Ca2PdO3 (space group Immm) / DFT-r2SCAN / elastic stiffness constant C44 93.8 GPa / elastic stiffness constant C55 40.3 GPa / elastic stiffness constant C66 25.6 GPa